When ordered Mg0.75Zn0.25O (space group Pmmm) is calculated with r2SCAN+rVV10, the V/N is 9 Å^3/atom.
When nickel vacancy hopping in CoNi2 intermetallic (space group Immm) (path: the easiest that leads in all three directions) is calculated with r2SCAN on a learned potential's paths, the migration energy for three-dimensional diffusion is 1.28 eV.
We ran r2SCAN on YNiIn4 (space group Cmcm) and found that its interband imaginary permittivity ε″ at 0.5 eV is 67, its interband imaginary permittivity ε″ at 0.75 eV is 50, its interband imaginary permittivity ε″ at 1 eV is 38, its interband imaginary permittivity ε″ at 1.25 eV is 37, its interband imaginary permittivity ε″ at 1.5 eV is 34 and its interband imaginary permittivity ε″ at 2 eV is 27.
When Pm3Nb2N6 (space group I4/mmm) is calculated with r2SCAN, the V/N is 14 Å^3/atom.
When CsAlS2 (cesium aluminum sulfide) (space group C2/c) is calculated with HSE06, the calculated lowest direct band-gap energy E_dir is 4.447 eV.
We ran r2SCAN+rVV10 on LaCCl (space group C2/m) and found that its mass density is 4.47 g/cc, its energy relative to competing phases is 33 meV atom⁻¹, its cohesive energy (E_coh) is 5.96 eV/atom and its DOS at the Fermi level is 0.35 per eV per atom.
We ran r2SCAN+U on MnSc2NpO8 (manganese scandium neptunium oxide) (space group Cmmm) and found that its energy above the hull (EAH) is 60 meV atom⁻¹ and its mass density is 5.97 g/cc.
We ran HSE06 + SOC on MgS0.5625Se0.4375/CdS0.9375Se0.0625 on InP(110) and found that its CBM of CdS0.9375Se0.0625 relative to MgS0.5625Se0.4375 is -1.219 eV, its VBM of MgS0.5625Se0.4375 relative to CdS0.9375Se0.0625 is -0.419 eV, its calculated band gap Eg of MgS0.5625Se0.4375 is 3.666 eV and its calculated band gap Eg of CdS0.9375Se0.0625 is 2.028 eV.